LuZnPO [#166] / PET-OMat-S (machine-learned potential) / conventional cell volume (hexagonal axes): 382.1 Å³ / number of atoms in the cell: 24 / volume per atom: 15.92 Å³
Zr2MoGe2Si4 [C222] / r2SCAN meta-GGA / conventional cell volume (18 atoms): 286.7 Å³
mercury(II) sulfate [#31] / optB88-vdW / conventional cell volume: 157.2 Å³ / number of formula units Z: 2
TaCd6Al2 [I4/mmm] / r2SCAN meta-GGA / conventional cell volume (18 atoms): 355.5 Å³
LaAlF6 [Fm-3m] / SevenNet-0 (machine-learned potential) / conventional cell volume (Z = 4): 574.9 Å³
ordered GaAs₀.₂Sb₀.₈ [#44] / SevenNet-0+D3(BJ) (machine-learned potential) / conventional cell volume: 548.9 Å³ / number of atoms in the cell: 20
Zr₅NiSn₃ [#193] / r2SCAN meta-GGA / conventional cell volume (Z = 2): 378.5 Å³
LiZnGe [#194] / PET-OMAD-S (machine-learned potential) / conventional cell volume (Z = 2): 93.02 Å³
Nb₂GaB [#8] / r2SCAN meta-GGA / conventional cell volume (8 atoms): 121.2 Å³ / volume per atom: 15.14 Å³
GaIn₃Sb₂PAs [#6] / MACE-MPA-0+D3(BJ) (machine-learned potential) / conventional cell volume (8 atoms): 234.9 Å³
MgLaNO [#123] / HSE06 hybrid DFT / conventional cell volume (Z = 1): 60.85 Å³
CuPt-ordered In2SbAs [R3m] / optB88-vdW / conventional cell volume (hexagonal axes): 393.8 Å³ / number of atoms in the cell: 12 / volume per atom: 32.81 Å³
ZrTaAu8 [Cmmm] / HSE06 hybrid DFT / conventional cell volume (Z = 2): 358.8 Å³
ordered Hf₀.₅Ti₀.₅Ag₅ [#139] / r2SCAN meta-GGA / conventional cell volume: 421.2 Å³ / number of atoms in the cell: 24 / volume per atom: 17.55 Å³
PdBr2 [R-3m] / DFT-LDA / conventional cell volume (hexagonal axes, Z = 3): 200.2 Å³
CuFe5O8 [P2/c] / HSE06 hybrid DFT / conventional cell volume: 598.1 Å³ / number of formula units Z: 4
InGaSTe [#5] / DFT (PBE) / conventional cell volume: 476.4 Å³ / number of formula units Z: 4
TiNbSi₄ [#22] / DFT (PBEsol) / conventional cell volume (24 atoms): 338.2 Å³ / volume per atom: 14.09 Å³
VSeTe [#156] / rVV10 / conventional cell volume: 71.52 Å³ / number of formula units Z: 1
Ba2TeSe [P4/mmm] / HSE06 hybrid DFT / conventional cell volume: 138.4 Å³ / number of formula units Z: 1 / volume per atom: 34.61 Å³
BaTiO3 [C2/c] / DFT (PBEsol) / conventional cell volume: 698.3 Å³ / number of formula units Z: 8
molybdenum diarsenide [#187] / SCAN / conventional cell volume: 56.28 Å³ / number of atoms in the cell: 3 / volume per atom: 18.76 Å³
NdRhO₃ [#11] / r2SCAN+rVV10 / conventional cell volume: 359.4 Å³ / number of atoms in the cell: 30
TiVSiGe [Cmm2] / r2SCAN meta-GGA / conventional cell volume: 114.6 Å³ / number of formula units Z: 2